Computed values

When LiGaSiTe4 (I-4) is calculated with r2SCAN, the theoretical density is 4.55 g/cm³, the E_hull (compound itself excluded from the hull) is 6 meV/atom and the atomisation energy per atom is 3.06 eV/atom.
When YHg2 (P6/mmm) is calculated with PBE, the theoretical density is 11.10 g/cm³, the E_hull (compound itself excluded from the hull) is -1 meV/atom, the atomisation energy per atom is 1.94 eV/atom and the electronic DOS g(EF) is 0.65 per eV per atom.
We ran r2SCAN on monoclinic F7 Mn2 Mo1 (C2, No. 5) and found that its theoretical density is 4.11 g/cm³, its E_hull (compound itself excluded from the hull) is 52 meV/atom and its atomisation energy per atom is 4.55 eV/atom.
When triclinic F5 I1 Ru1 (P-1, No. 2) is calculated with r2SCAN+rVV10, the theoretical density is 4.51 g/cm³ and the atomisation energy per atom is 3.42 eV/atom.
We ran r2SCAN on tetragonal B1 Li1 O4 Si1 (I-4, No. 82) and found that its theoretical density is 2.78 g/cm³ and its atomisation energy per atom is 6.11 eV/atom.
We ran PBE on tetragonal Sb1 Te1 U1 (P4/nmm, No. 129) and found that its theoretical density is 9.49 g/cm³, its E_hull (compound itself excluded from the hull) is -84 meV/atom, its atomisation energy per atom is 4.35 eV/atom and its electronic DOS g(EF) is 1.45 per eV per atom.
When orthorhombic F6 P1 Rb1 (Pnnm, No. 58) is calculated with PBE, the theoretical density is 2.88 g/cm³, the E_hull (compound itself excluded from the hull) is -183 meV/atom and the atomisation energy per atom is 4.18 eV/atom.
We ran r2SCAN+rVV10 on Cd3Ge4Te7 (R3) and found that its theoretical density is 6.60 g/cm³, its E_hull (compound itself excluded from the hull) is 71 meV/atom, its atomisation energy per atom is 2.89 eV/atom and its electronic DOS g(EF) is 0.04 per eV per atom.
We ran PBEsol on tetragonal Cd1 S1 Se2 Zn2 (I-4m2, No. 119) and found that its theoretical density is 5.199 g/cm³, its mean nearest-neighbour distance is 2.428 Å, its lattice parameter along the a axis is 4.004 Å, its length of lattice vector c is 17.26 Å and its average distance from the Cd site to its 4 nearest neighbors is 2.609 Å.
When orthorhombic Cr2 Li1 O4 (Imma, No. 74) is calculated with r2SCAN, the theoretical density is 4.33 g/cm³, the E_hull (compound itself excluded from the hull) is 96 meV/atom and the atomisation energy per atom is 5.09 eV/atom.
When monoclinic F4 Fe1 Mn1 O1 (C2/c, No. 15) is calculated with r2SCAN+U, the theoretical density is 4.10 g/cm³ and the E_hull (compound itself excluded from the hull) is 49 meV/atom.
When rhombohedral I6 Mn1 Th1 (R-3, No. 148) is calculated with r2SCAN+rVV10, the theoretical density is 5.49 g/cm³, the E_hull (compound itself excluded from the hull) is 61 meV/atom and the atomisation energy per atom is 3.44 eV/atom.
We ran r2SCAN+rVV10 on tetragonal Bi3 Cs1 In4 (P4/mmm, No. 123) and found that its theoretical density is 7.25 g/cm³, its atomisation energy per atom is 2.51 eV/atom and its electronic DOS g(EF) is 0.417 per eV per atom.
When CsCl-type TiN (Pm-3m, No. 221) is calculated with PBE, the theoretical density is 5.61 g/cm³, the E_hull (compound itself excluded from the hull) is 902 meV/atom, the atomisation energy per atom is 6.09 eV/atom and the electronic DOS g(EF) is 0.72 per eV per atom. Experimentally, TiN (cubic, Fm-3m) has a density of 5.4 g/cm³ (293 K). Experimentally, TiN (rock-salt, Fm-3m) has a cohesive energy of 6.7 eV per atom.
We ran r2SCAN on orthorhombic As2 Mn4 S1 (Pmmn, No. 59) and found that its theoretical density is 4.60 g/cm³ and its atomisation energy per atom is 3.67 eV/atom.
We ran rev-vdW-DF2 on CrB-type SrSi and found that its theoretical density is 3.54 g/cm³, its E_hull (compound itself excluded from the hull) is -47 meV/atom and its electronic DOS g(EF) is 0.36 per eV per atom. In the lab, it shows a density of 3.39 g/cm³ (CrB type (CaSi isotype), single crystal).